Computed values

CdZn3Pb2O6 in C2
functional: SevenNet-l3i5 (machine-learned potential)
minimum optical phonon frequency ω_min at the Γ point (imaginary modes negative): -163.0 cm^-1